First-principles data

## Fe9Mg2Zr (R-3m, #166)
r²SCAN results
zz component of the Mg electric-field-gradient tensor in its principal axis system: 0.31 ×10²¹ V/m²
quadrupole asymmetry parameter for magnesium: 0.00
Mg quadrupolar coupling constant CQ (absolute value): 1.48 MHz
highest-frequency Mg NQR line: 0.445 MHz
zz component of the Zr electric-field-gradient tensor in its principal axis system: 9.00 ×10²¹ V/m²
quadrupole asymmetry parameter for zirconium: 0.00

## HfTiSe4 (P2/m)
rVV10 results
lowest zone-centre optic mode frequency (negative when imaginary): -82.89 cm-1

## ordered CdSn0.5Si0.5P2 (I-4, #82)
r²SCAN results
Cd RMS displacement per axis at 0 K: 0.044 Å
Sn RMS displacement per axis at 0 K: 0.038 Å
Si RMS displacement per axis at 0 K: 0.049 Å
P RMS displacement per axis at 0 K: 0.049 Å

## Ga2N4Sr3 (C2/c, #15)
r²SCAN results
u_rms(N) along a at 298 K: 0.081 Å
r.m.s. amplitude of vibration of nitrogen parallel to the b axis at 298 K: 0.077 Å
root-mean-square displacement of nitrogen along the c axis at 298 K: 0.085 Å

## F6LiMnV (P321, #150), at a temperature of 300 K
r²SCAN+U results
cubic anharmonic force as a percentage of the harmonic force at classical thermal displacements: 20
percent of heat-carrying phonon scattering due to four-phonon processes: 6
percentage contribution of tunneling to thermal conductivity: 23

## Li2O6RuW (P1, #1)
r²SCAN+U results
theoretical density: 6.23 g cm⁻³

## Mo3Sb2V3 (R32, #155)
r²SCAN results
volume: 15.6 Å³ per atom

## C4H16Cl4CuN2O2 (C2/c, #15)
r²SCAN+rVV10 results
closest H–O contact distance: 0.97 Å
closest N–H contact distance: 1.03 Å
closest H–C contact distance: 1.09 Å
closest Cu–Cl contact distance: 2.24 Å
closest H–Cl contact distance: 2.24 Å

## Cs2RbH3 (P-3m1)
r²SCAN results
formation energy per atom: -0.23 eV per atom

## ThCr2Si2-type BaRh2As2 (I4/mmm)
r²SCAN results
zz component of the Ba electric-field-gradient tensor in its principal axis system: -8.08 ×10²¹ V/m²
quadrupole asymmetry parameter for barium: 0.00
Ba quadrupolar coupling constant CQ (absolute value): 46.1 MHz
highest-frequency Ba NQR line: 23.0 MHz
zz component of the Rh electric-field-gradient tensor in its principal axis system: 0.19 ×10²¹ V/m²
quadrupole asymmetry parameter for rhodium: 0.00

## In2S8Ti3 (C2/m, #12)
r²SCAN results
N(EF): 0.082 per eV per atom

## KLiMoO4 (I-4, #82)
PBEsol results
remark: without LO-TO splitting
ω_max(Γ): 907 cm-1

## Ba2F4O3W (Cc, #9), F_O defect, 4a (0.06, 0.41, 0.18), allowed μi giving the lowest defect ΔHf
r²SCAN with HSE06 band edges results
formation energy at the VBM for charge state +1: -3.62 eV
formation energy at the VBM for charge state -1: 5.25 eV

## AgAl2Au (P4/mmm, #123)
r²SCAN results
remark: doubtful
mean magnitude of the group velocity on the Fermi surface: 10.63 10⁵ m/s

## RhSi(110)/P(010) interface
r²SCAN+rVV10 results
remark: this method failed a lab check: work of separation
work per unit area to separate the interface into two free surfaces: 0.98 J/m2

## NaO7RaScSi2 (P2_1/m, #11)
r²SCAN results
zz component of the Na electric-field-gradient tensor in its principal axis system: -0.93 ×10²¹ V/m²
quadrupole asymmetry parameter for sodium: 0.30
Na quadrupolar coupling constant CQ (absolute value): 2.34 MHz
highest-frequency Na NQR line: 1.19 MHz
zz component of the Ra electric-field-gradient tensor in its principal axis system: -15.1 ×10²¹ V/m²
quadrupole asymmetry parameter for radium: 0.53

## OPdSc3 (I4/mcm, #140)
r²SCAN results
plasma energy ħω_p: 2.94 eV
rms Fermi velocity ⟨v_F²⟩^(1/2): 2.52 ×10⁵ m/s
ρ·λ: 16.0 ×10⁻¹⁶ Ω m²
plasma frequency along the direction where it is lowest: 2.93 eV
Drude plasma energy (maximum over directions): 2.95 eV
ρλ along the most favorable axis: 15.2 ×10⁻¹⁶ Ω m²

## Cl8H2MoTl (P-1, #2)
r²SCAN+U+rVV10 results
opposite-spin valence band edge below the VBM: 0.60 eV
absolute difference between majority- and minority-spin CBM energies: 0.76 eV

## Br8HgLi3Tl3 (R-3m, #166)
r²SCAN+rVV10 results
hole eff. mass (ab plane): 2.2 m_0
hole effective mass along c: 0.33 m_0

## CdCoO7P2 (P1, #1)
HSE06 results
maximum absolute local magnetic moment on Co (atomic-sphere integration): 2.66 μB

## CoGaO4Yb (R3m, #160)
r²SCAN+U shifted to the HSE06 gap results
direct optical absorption onset E_onset at 1 μm⁻¹: 3.06 eV
calculated excess of the optical onset over the energy gap: 0.00 eV
direct optical absorption onset E_onset at 10 μm⁻¹: 3.24 eV
optical absorption coefficient for vertical transitions at a wavelength of 589 nm: 0.00 per μm
theoretical maximum power conversion efficiency of a 0.5 μm thick solar cell from direct absorption: 3.9 %

## YIrSi2 (Immm)
r²SCAN results
shortest Si–Si bond length: 2.37 Å
closest Ir–Si contact distance: 2.38 Å
closest Y–Si contact distance: 2.88 Å
closest Y–Ir contact distance: 3.10 Å

## Pd3Sn/AlP(001) interface
r²SCAN with HSE06 band edges results
remark: this method failed its lab check
φBn: 0.82 eV
φBp: 1.44 eV

## AlSi3Sr2 (Imm2, #44)
r²SCAN results
interband ε2 at 3 eV: 10
interband ε2 at 5 eV: 7.1